Computed values

At the PET-MAD-S 1.6 (machine-learned potential) level, tetragonal Ti5Se4 [I4/m] shows a unit cell volume (Z = 2) of 327.4 Å³.
According to MACE-MPA-0 (machine-learned potential), InGa3N3As [Amm2] has a unit cell volume (Z = 2) of 244.4 Å³.
According to r²SCAN+SOC, TiAgGa [Amm2] has a unit cell volume of 97.89 Å³ and a number of atoms in the cell of 6.
At the OFR2 level, tetragonal WIr4Al5 [P4/mmm] shows a unit cell volume (10 atoms) of 136.7 Å³ and a volume per atom of 13.67 Å³.
At the DFT (PBEsol) level, rhombohedral Zr6O3N [R-3] shows a unit cell volume (hexagonal axes, Z = 6) of 843.5 Å³ and a volume per atom of 14.06 Å³.
At the r²SCAN+rVV10 level, tetragonal VO(AsO4)·3H2O [P-4] shows a unit cell volume of 345.3 Å³ and a number of atoms in the cell of 32.
At the DFT-LDA level, Sc2GeC [P63/mmc] shows a unit cell volume of 126.0 Å³ and a number of atoms in the cell of 8.
At the HISS level, tetragonal ScGeSb [P4/nmm] shows a unit cell volume (Z = 2) of 126.4 Å³ and a volume per atom of 21.07 Å³.
According to DFT (r2SCAN), orthorhombic CaMg2CrSe4 [Fmmm] (remark: not the ground state) has a unit cell volume of 693.8 Å³ and a number of formula units Z of 4.
According to DFT (PBE), cubic perovskite SrRuO3 has a unit cell volume of 62.44 Å³ and a number of formula units Z of 1.
At the r²SCAN+rVV10 level, orthorhombic Au2S [Pbcm] shows a unit cell volume (12 atoms) of 278.8 Å³.
At the MACE-MPA-0+D3(BJ) (machine-learned potential) level, Sb4S3Te3 [C2/m] shows a unit cell volume of 572.8 Å³ and a number of formula units Z of 2.